monolayer SnSe on TiS2 by r2SCAN+rVV10 → Wad (unrelaxed) 0.405 J/m^2, equilibrium interlayer distance deq 3.06 angstrom, work function Φ of the contact 5.91 eV, sheet-induced vacuum level shift -1.04 eV